Formula, Method, Remark, Result
"a-ZrO2–Ta2O5–Nb2O5 (75.8 mol% ZrO2, 20.5 mol% Ta2O5, 3.7 mol% Nb2O5)", r2SCAN+rVV10, a learned potential made the glass, harmonic heat capacity (500 K) 0.453 J/(g K); harmonic heat capacity (600 K) 0.469 J/(g K)
amorphous Si56Al32Zr12 oxide, r2SCAN+rVV10, a learned potential made the glass, harmonic heat capacity (500 K) 0.885 J/(g K); harmonic heat capacity (600 K) 0.938 J/(g K)
"an amorphous solid of 47.7% Li2O, 52.3% B2O3 by moles", r2SCAN+rVV10, a learned potential made the glass, harmonic heat capacity (100 K) 0.386 J/(g K); harmonic heat capacity (150 K) 0.624 J/(g K); harmonic heat capacity (200 K) 0.833 J/(g K); harmonic heat capacity (250 K) 1.01 J/(g K); harmonic heat capacity (300 K) 1.15 J/(g K); harmonic heat capacity (400 K) 1.37 J/(g K)
a-Ge32Si33Te35 (at.%), r2SCAN+rVV10, a learned potential made the glass, harmonic heat capacity (100 K) 0.195 J/(g K); harmonic heat capacity (150 K) 0.241 J/(g K); harmonic heat capacity (200 K) 0.268 J/(g K); harmonic heat capacity (250 K) 0.285 J/(g K); harmonic heat capacity (300 K) 0.295 J/(g K); harmonic heat capacity (400 K) 0.306 J/(g K)
amorphous Zr36Ir26Cu21Ta17 alloy (at.%), r2SCAN, a learned potential made the glass, harmonic heat capacity (500 K) 0.194 J/(g K); harmonic heat capacity (600 K) 0.195 J/(g K)
a-Si0.51Al0.34La0.15O0.9N0.57, r2SCAN+rVV10, a learned potential made the glass, harmonic heat capacity (100 K) 0.191 J/(g K); harmonic heat capacity (150 K) 0.312 J/(g K); harmonic heat capacity (200 K) 0.418 J/(g K); harmonic heat capacity (250 K) 0.506 J/(g K); harmonic heat capacity (300 K) 0.579 J/(g K); harmonic heat capacity (400 K) 0.683 J/(g K)
amorphous Si68Ca32 oxynitride with 58% N, r2SCAN+rVV10, a learned potential made the glass, harmonic heat capacity (500 K) 0.909 J/(g K); harmonic heat capacity (600 K) 0.963 J/(g K)
"a-ZrO2–Ta2O5–Lu2O3 (69.3 mol% ZrO2, 26.1 mol% Ta2O5, 4.6 mol% Lu2O3)", r2SCAN+rVV10, a learned potential made the glass, harmonic heat capacity (100 K) 0.147 J/(g K); harmonic heat capacity (150 K) 0.221 J/(g K); harmonic heat capacity (200 K) 0.279 J/(g K); harmonic heat capacity (250 K) 0.322 J/(g K); harmonic heat capacity (300 K) 0.354 J/(g K); harmonic heat capacity (400 K) 0.395 J/(g K)
"a-ZrO2–HfO2–Nb2O5 (60 mol% ZrO2, 34.7 mol% HfO2, 5.3 mol% Nb2O5)", r2SCAN+rVV10, a learned potential made the glass, harmonic heat capacity (500 K) 0.444 J/(g K); harmonic heat capacity (600 K) 0.459 J/(g K)
"a-Bi2O3–TiO2–TeO2 (20.5 mol% Bi2O3, 8.4 mol% TiO2, 71.1 mol% TeO2)", r2SCAN+rVV10, a learned potential made the glass, harmonic heat capacity (500 K) 0.360 J/(g K); harmonic heat capacity (600 K) 0.369 J/(g K)
a-B60N40 (mass density 2.316 g cm⁻³), r2SCAN+rVV10, a learned potential made the glass, harmonic heat capacity (100 K) 0.168 J/(g K); harmonic heat capacity (150 K) 0.351 J/(g K); harmonic heat capacity (200 K) 0.548 J/(g K); harmonic heat capacity (250 K) 0.737 J/(g K); harmonic heat capacity (300 K) 0.911 J/(g K); harmonic heat capacity (400 K) 1.20 J/(g K)
amorphous Co84Ta10W6, r2SCAN, a learned potential made the glass; some cells are partly ordered, harmonic heat capacity (500 K) 0.309 J/(g K); harmonic heat capacity (600 K) 0.311 J/(g K)
a-Ge28As29Te23Se20 (at.%), r2SCAN+rVV10, a learned potential made the glass, harmonic heat capacity (100 K) 0.202 J/(g K); harmonic heat capacity (150 K) 0.240 J/(g K); harmonic heat capacity (200 K) 0.258 J/(g K); harmonic heat capacity (250 K) 0.267 J/(g K); harmonic heat capacity (300 K) 0.273 J/(g K); harmonic heat capacity (400 K) 0.278 J/(g K)
"a-SnO2–GeO2–In2O3–ZnO (65.6 mol% SnO2, 16.9 mol% GeO2, 5.8 mol% In2O3, 11.6 mol% ZnO)", r2SCAN+rVV10, a learned potential made the glass, harmonic heat capacity (500 K) 0.467 J/(g K); harmonic heat capacity (600 K) 0.483 J/(g K)
a-Sb57Se43 (at.%), r2SCAN+rVV10, a learned potential made the glass, harmonic heat capacity (100 K) 0.191 J/(g K); harmonic heat capacity (150 K) 0.216 J/(g K); harmonic heat capacity (200 K) 0.226 J/(g K); harmonic heat capacity (250 K) 0.231 J/(g K); harmonic heat capacity (300 K) 0.234 J/(g K); harmonic heat capacity (400 K) 0.237 J/(g K)
a-Te55.56Ge22.22Sb22.22, r2SCAN+rVV10, a learned potential made the glass, harmonic heat capacity (100 K) 0.180 J/(g K); harmonic heat capacity (150 K) 0.199 J/(g K); harmonic heat capacity (200 K) 0.207 J/(g K); harmonic heat capacity (250 K) 0.211 J/(g K); harmonic heat capacity (300 K) 0.213 J/(g K); harmonic heat capacity (400 K) 0.216 J/(g K)
"a-TiO2–Nb2O5–La2O3 (69.3 mol% TiO2, 24.2 mol% Nb2O5, 6.5 mol% La2O3)", r2SCAN+rVV10, a learned potential made the glass, harmonic heat capacity (100 K) 0.212 J/(g K); harmonic heat capacity (150 K) 0.328 J/(g K); harmonic heat capacity (200 K) 0.418 J/(g K); harmonic heat capacity (250 K) 0.486 J/(g K); harmonic heat capacity (300 K) 0.536 J/(g K); harmonic heat capacity (400 K) 0.602 J/(g K)
amorphous W76Mo24 alloy (at.%), r2SCAN, a learned potential made the glass; some cells are partly ordered, harmonic heat capacity (100 K) 0.107 J/(g K); harmonic heat capacity (150 K) 0.129 J/(g K); harmonic heat capacity (200 K) 0.139 J/(g K); harmonic heat capacity (250 K) 0.144 J/(g K); harmonic heat capacity (300 K) 0.147 J/(g K); harmonic heat capacity (400 K) 0.149 J/(g K)
a-SnO2-In2O3-ZnO (molar ratio 51.5:22.7:25.8), r2SCAN+rVV10, a learned potential made the glass, harmonic heat capacity (500 K) 0.445 J/(g K); harmonic heat capacity (600 K) 0.459 J/(g K)
a-Ge41As20Sb8Te31 (at.%), r2SCAN+rVV10, a learned potential made the glass, harmonic heat capacity (100 K) 0.194 J/(g K); harmonic heat capacity (150 K) 0.227 J/(g K); harmonic heat capacity (200 K) 0.242 J/(g K); harmonic heat capacity (250 K) 0.250 J/(g K); harmonic heat capacity (300 K) 0.254 J/(g K); harmonic heat capacity (400 K) 0.259 J/(g K)
"a-Al2O3–SrO–TiO2 (33.3 mol% Al2O3, 42.7 mol% SrO, 24 mol% TiO2)", r2SCAN+rVV10, a learned potential made the glass, harmonic heat capacity (100 K) 0.244 J/(g K); harmonic heat capacity (150 K) 0.364 J/(g K); harmonic heat capacity (200 K) 0.460 J/(g K); harmonic heat capacity (250 K) 0.535 J/(g K); harmonic heat capacity (300 K) 0.593 J/(g K); harmonic heat capacity (400 K) 0.672 J/(g K)
a-Ge9Sb29Te62 (at.%), r2SCAN+rVV10, a learned potential made the glass, harmonic heat capacity (500 K) 0.204 J/(g K); harmonic heat capacity (600 K) 0.205 J/(g K)
amorphous W64Si36, r2SCAN, a learned potential made the glass, harmonic heat capacity (500 K) 0.188 J/(g K); harmonic heat capacity (600 K) 0.190 J/(g K)
amorphous In89Hf11 oxide, r2SCAN+rVV10, a learned potential made the glass, harmonic heat capacity (100 K) 0.158 J/(g K); harmonic heat capacity (150 K) 0.228 J/(g K); harmonic heat capacity (200 K) 0.281 J/(g K); harmonic heat capacity (250 K) 0.319 J/(g K); harmonic heat capacity (300 K) 0.346 J/(g K); harmonic heat capacity (400 K) 0.379 J/(g K)
amorphous H43Si30N17O10 at 2.040 g/cm³, r2SCAN+rVV10, a learned potential made the glass, harmonic heat capacity (100 K) 0.295 J/(g K); harmonic heat capacity (150 K) 0.461 J/(g K); harmonic heat capacity (200 K) 0.618 J/(g K); harmonic heat capacity (250 K) 0.768 J/(g K); harmonic heat capacity (300 K) 0.903 J/(g K); harmonic heat capacity (400 K) 1.12 J/(g K)